DFT results

We ran r2SCAN meta-GGA on Zr$_{2}$TaAl (space group Pmmm, no. 47) and found that its resistivity times mean free path along worst axis is 25.6 ×10⁻¹⁶ Ω m². We ran r2SCAN meta-GGA on ZrVMo$_{14}$ (space group Cmmm, no. 65) and found that its resistivity times mean free path along worst axis is 9.65 ×10⁻¹⁶ Ω m².